- marcasite FeS₂, uniaxially strained by -0.8% along [001]: PBE direction-averaged hole mass mh (harmonic mean) 0.833 m_e, strain energy per atom 0.762 meV per atom, longitudinal stress in uniaxial tension (+) or compression (−) -2.099 GPa
- BaF₂ in #225, fixed PbF₂ cell: PBEsol direction-averaged hole mass mh (harmonic mean) 2.822 m_e
- Si2C3 in I-4m2, +2.4% uniaxial strain along [001]: LDA direction-averaged hole mass mh (harmonic mean) 0.538 m_e, strain energy per atom 7.449 meV per atom, longitudinal stress in uniaxial tension (+) or compression (−) 11.02 GPa
- GeSiO4 in P21: PBE (remark: doubtful) direction-averaged hole mass mh (harmonic mean) 2.883 m_e
- spinel Lu₂CdSe₄, +0.5% (110) biaxial strain: PBEsol direction-averaged hole mass mh (harmonic mean) 0.278 m_e, strain energy per atom 0.318 meV per atom, average in-plane stress (tensile positive) 0.458 GPa
- Sc3AlN4 in I4/mmm, -1% biaxial strain in the (001) plane: PBEsol (remark: doubtful: the gap is so narrow that the bands may be inverted) direction-averaged hole mass mh (harmonic mean) 0.298 m_e
- AlGaAs2 in P-4m2, on the lattice of AlGaP2: TASK direction-averaged hole mass mh (harmonic mean) 0.250 m_e
- GaBP₂ in #115: rSCAN direction-averaged hole mass mh (harmonic mean) 0.244 m_e
- YAlN2 in P3m1, +1% biaxial strain in the (0001) plane: PBEsol (remark: doubtful) direction-averaged hole mass mh (harmonic mean) 2.659 m_e
- ordered Ga₀.₅Al₀.₅N in #156, +1% (112̄0) biaxial strain: r2SCAN direction-averaged hole mass mh (harmonic mean) 0.615 m_e, strain energy per atom 2.777 meV per atom, average in-plane stress (tensile positive) 4.211 GPa
- ordered Ba₀.₅Ca₀.₅HfO₃ in #123: PBEsol (remark: doubtful) direction-averaged hole mass mh (harmonic mean) 1.204 m_e
- In₂YAlN₄ in #40: r2SCAN (remark: doubtful) direction-averaged hole mass mh (harmonic mean) 3.896 m_e
- rock-salt SrSe in #225: PBEsol direction-averaged hole mass mh (harmonic mean) 0.401 m_e, G_Hill 29.22 GPa, Hill Young's modulus EH 72.18 GPa, elastic modulus C11 106.9 GPa, elastic modulus C12 14.71 GPa
- rock-salt SrS in #225, uniaxially strained by -0.5% along [001]: PBEsol direction-averaged hole mass mh (harmonic mean) 0.500 m_e, G_Hill 34.89 GPa, Hill Young's modulus EH 86.17 GPa, strain energy per atom 0.262 meV per atom, longitudinal stress in uniaxial tension (+) or compression (−) -0.606 GPa
- elpasolite Cs₂AgSbCl₆, under 4 GPa pressure: MS2 direction-averaged hole mass mh (harmonic mean) 0.332 m_e
- ordered In₀.₅Ga₀.₅N in #156, +2.4% (0001) biaxial strain: PBEsol (remark: doubtful: the gap is so narrow that the bands may be inverted) direction-averaged hole mass mh (harmonic mean) 0.125 m_e
- Ag₆GeWS₈ in #6: PBE (remark: doubtful) direction-averaged hole mass mh (harmonic mean) 0.784 m_e
- LiSe₂NbO₇ in #63: r²SCAN+D3(BJ) direction-averaged hole mass mh (harmonic mean) 1.061 m_e
- zinc-blende BP, under 6 GPa pressure: PBE+D4 direction-averaged hole mass mh (harmonic mean) 0.284 m_e
- Cu2InAlO4 in C2/m, +1% biaxial strain in the (001) plane: PBEsol (remark: doubtful) direction-averaged hole mass mh (harmonic mean) 3.043 m_e
- ordered Sn₀.₅Si₀.₅O₂ in #166, under 2 GPa pressure: r2SCAN (remark: doubtful) direction-averaged hole mass mh (harmonic mean) 3.745 m_e
- SnO in #36: SCAN direction-averaged hole mass mh (harmonic mean) 0.879 m_e
- Al₂GaP₂As in #119: PBEsol direction-averaged hole mass mh (harmonic mean) 0.257 m_e, G_Hill 45.33 GPa, Hill Young's modulus EH 114.6 GPa, elastic modulus C11 150.4 GPa, elastic modulus C12 31.94 GPa
- Mg₅Sn₂O₇ in #12: PBE (remark: doubtful) direction-averaged hole mass mh (harmonic mean) 1.316 m_e